The (110) surface plane of MgAlF5 (Immm) (top layer a half layer of F, then F and MgAlF2) was studied in r²SCAN, where its computed electronic band gap of the surface equals 6.83 eV. Within r²SCAN, the (0001) surface plane of La2O2(CN2) (P-3m1) (top layer O, then La) is found to have a computed electronic band gap of the surface of 3.95 eV. The (001) surface of Sr3Zr2O7 (I4/mmm) (ending in O over Sr) was studied in r²SCAN, where its computed electronic band gap of the surface equals 3.79 eV. Within r²SCAN, the (10-10) surface plane of La3FeSiS7 (P63) (top layer a half layer of Fe, then S) is found to have a computed electronic band gap of the surface of 0.40 eV.